DFT results

When a Cd-on-Te antisite defect in ordered Mg$_{0.5}$Cd$_{0.5}$Te [No. 26] (site 2a at 0 0.16 0.63) is calculated with r2SCAN+rVV10 with HSE06 band edges, the unpaired electron number in the q = +2 state is 0.00, the unpaired electron number in the q = +1 state is 1, the unpaired electron number in the q = 0 state is 0.00 and the unpaired electron number in the q = -1 state is 1.
When Zn$_{6}$Cu$_{2}$Pt [No. 164] is calculated with r2SCAN meta-GGA, the density of electronic states at ε$_{F}$ is 0.19 per eV per atom.
We ran r2SCAN meta-GGA on BiAu$_{10}$Ba [No. 47] and found that its Ba 5d projected DOS at the Fermi level (states/eV per Ba atom) is 0.33, its Au 5d projected DOS at the Fermi level (states/eV per Au atom) is 0.079, its Bi 6s projected DOS at the Fermi level (states/eV per Bi atom) is 0.009 and its Bi 6p projected DOS at the Fermi level (states/eV per Bi atom) is 1.27.
When EuTeO$_{4}$ [No. 3] is calculated with r2SCAN meta-GGA, the density of states at the Fermi level with spin-orbit coupling is 0.72 per eV per atom.